* ordered Sc₃Cu₂Al₀.₅In₀.₅ (space group I4/mmm, #139): r2SCAN meta-GGA cell volume 440.5 Å³, number of atoms in the cell 24
* Au₂GeP₂ (space group I4₁md, #109): r2SCAN meta-GGA unit cell volume (Z = 4) 431.0 Å³
* AlB2-type DyGa₂: DFT (PBE) volume of the conventional unit cell 65.47 Å³, number of atoms in the cell 3, volume per atom 21.82 Å³
* Sr₁₃Pd₂ (space group P1̄, #2): r2SCAN meta-GGA unit cell volume 749.2 Å³, number of atoms in the cell 15
* Na₄Cu₃FeO₈ (space group R3̄m, #166): r2SCAN+U unit cell volume (hexagonal axes) 489.1 Å³, number of atoms in the cell 48, volume per atom 10.19 Å³
* Sc₂TiPd (space group P4/mmm, #123): MS0 unit cell volume (Z = 1) 77.72 Å³, volume per atom 19.43 Å³
* MnCoSn (space group P63/mmc): DFT (PBEsol) volume of the unit cell 84.06 Å³, number of atoms in the cell 6
* LiGe₂As₃ (space group Imm2, #44): PET-OMat-S (machine-learned potential) unit cell volume (Z = 2) 286.6 Å³